Within r²SCAN, La3Sc2Ag3 (Immm) is found to have a field gradient Vzz (Sc) of -1.07 ×10²¹ V/m², a field gradient's asymmetry (Sc) of 0.15, a quadrupole coupling size (Sc) of 5.67 MHz and a highest NQR line (Sc) of 1.21 MHz.
rhombohedral La$_3$MgZn$_4$ (R-3m) was studied in r²SCAN, where its field gradient Vzz (Mg) equals 0.62 ×10²¹ V/m², its field gradient's asymmetry (Mg) equals 0.00, its quadrupole coupling size (Mg) equals 2.97 MHz and its highest NQR line (Mg) equals 0.890 MHz.